DFT results

LuNi2Ge2 in I4/mmm
functional: r2SCAN+rVV10
magnetic moment: 0.00 μB per formula unit